Simulation summary

We ran r²SCAN on tetragonal scheelite ErNbO4 and found that its volume per atom is 12.0 Å³ per atom.

We ran HSE06 on Na2Ca2NCl3 (P-3m1, #164) and found that its calculated Eg (direct) is 3.41 eV.

We ran PBEsol on In2Ga3AlP6 (P3m1, #156) (lattice parameters set to In2Ga3AlAs6 values) and found that its calculated energy band gap is 0.32 eV.

When zinc-blende CdS (F-43m, #216) is calculated with MACE-MPA-0 (machine-learned potential), the polycrystalline shear modulus in the Voigt-Reuss-Hill approximation is 14.18 GPa, the E_VRH is 38.97 GPa, the stiffness matrix element C11 is 60.13 GPa, the stiffness matrix element C12 is 47.03 GPa, the stiffness matrix element C44 is 23.64 GPa and the isotropic Poisson ratio (VRH) is 0.374. Experimentally, CdS (P63mc) has a Young's modulus of 41 GPa (polycrystal, 298 K). Experimentally, CdS (hexagonal, P63mc) has a shear modulus of 15 GPa (polycrystal, 293 K) and a Poisson's ratio of 0.38 (polycrystal, 293 K).